First-principles data

[DFT-PBE] Zn2GeSiN4 (space group Pc, monoclinic): unit-cell volume = 178.2 Å³, number of atoms in the cell = 16
[r2SCAN+rVV10] Ti3VTe6 (space group R-3, rhombohedral): volume of the unit cell (hexagonal axes, Z = 3) = 762.3 Å³
[r2SCAN+D3(BJ)-ATM] NaNdS2 (space group R-3m, rhombohedral): unit-cell volume (hexagonal axes, 12 atoms) = 285.4 Å³
[DFT-PBE] SnGeSi2O8 (space group P1): conventional cell volume = 207.4 Å³, number of formula units Z = 1
[PBE+D3(BJ)] Ti2SSeTe2 (space group P3m1): unit cell volume = 268.7 Å³, number of atoms in the cell = 12
[MACE-MPA-0 (machine-learned potential)] WPt3 (space group P63/mmc, hexagonal): volume of the conventional unit cell (Z = 2) = 123.2 Å³
[LAK] CdI2-type magnesium diiodide: unit cell volume = 108.3 Å³, number of atoms in the cell = 3
[r2SCANh] BaSrAuAs (space group F-43m, cubic): cell volume = 475.6 Å³, number of formula units Z = 4, volume per atom = 29.72 Å³
[hybrid DFT (HSE06)] LaZnSiH (space group P3m1, trigonal): volume of the conventional unit cell (4 atoms) = 68.08 Å³
[PET-MAD-S 1.6 (machine-learned potential)] CuGaSeTe (space group I212121, orthorhombic): cell volume = 393.1 Å³, number of formula units Z = 4, volume per atom = 24.57 Å³
[DFT (r2SCAN)] Li2CdGe (space group P63/mmc, hexagonal): cell volume V (8 atoms) = 147.8 Å³
[r2SCANh] CaCuO2Br (space group Cmcm, orthorhombic): volume of the unit cell = 343.2 Å³, number of formula units Z = 4
[DFT (r2SCAN)] PbHg2Zn2Se5 (space group I-4m2, tetragonal): conventional cell volume (Z = 2) = 565.4 Å³
[DFT-PBE] ScTi3B4N2 (space group R-3m): volume of the unit cell (hexagonal axes) = 279.0 Å³, number of atoms in the cell = 30
[DFT-PBE] wurtzite CdTe (space group P63mc): cell volume V (Z = 2) = 145.6 Å³
[MACE-MPA-0 (machine-learned potential)] Gd3Pb7 (space group Cmmm): volume of the unit cell (Z = 2) = 589.6 Å³